{"compound": "Ga₃AlP₃As", "space_group": "#160", "method": "GFN1-xTB (tight binding)", "volume of the conventional unit cell (hexagonal axes, 24 atoms) [Å³]": 536.8, "volume per atom [Å³]": 22.37}
{"compound": "Ge5SnN8", "space_group": "R-3m", "method": "SevenNet-l3i5+D3(BJ) (machine-learned potential)", "volume of the conventional unit cell (hexagonal axes) [Å³]": 447.5, "number of atoms in the cell": 42, "volume per atom [Å³]": 10.65}
{"compound": "1T-TiSe₂", "method": "B3LYP", "remark": "it relaxed far from the starting structure", "volume of the conventional unit cell [Å³]": 102.5, "number of atoms in the cell": 3}
{"compound": "Rb17Gd5O16", "space_group": "Cm", "method": "DFT (r2SCAN)", "volume of the conventional unit cell [Å³]": 1872, "number of formula units Z": 2}
{"compound": "Ru2CrSi", "space_group": "Fm-3m", "method": "DFT (r2SCAN)", "volume of the conventional unit cell [Å³]": 203.4, "number of formula units Z": 4}
{"compound": "Pt4Pd5Au3", "space_group": "Cm", "method": "HSE12", "volume of the conventional unit cell (Z = 2) [Å³]": 372.9}
{"compound": "LiCuP₂N₄", "space_group": "#82", "method": "DFT (r2SCAN)", "volume of the conventional unit cell (Z = 2) [Å³]": 150.4}
{"compound": "AgBiO₂", "space_group": "#15", "method": "DFT (r2SCAN)", "volume of the conventional unit cell (16 atoms) [Å³]": 291.5}
{"compound": "Ag₃Hg₂In₃Te₄Se₄", "space_group": "#3", "method": "DFT (r2SCAN)", "volume of the conventional unit cell (16 atoms) [Å³]": 501.3}
{"compound": "CuCrSe₂", "space_group": "#160", "method": "hybrid DFT (HSE06)", "volume of the conventional unit cell (hexagonal axes) [Å³]": 231.6, "number of atoms in the cell": 12, "volume per atom [Å³]": 19.30}
{"compound": "Al₂STe₂", "space_group": "#44", "method": "PET-OMat-S (machine-learned potential)", "volume of the conventional unit cell [Å³]": 304.7, "number of atoms in the cell": 10}
{"compound": "CaRhGa", "space_group": "#129", "method": "hybrid DFT (HSE06)", "volume of the conventional unit cell [Å³]": 128.4, "number of atoms in the cell": 6}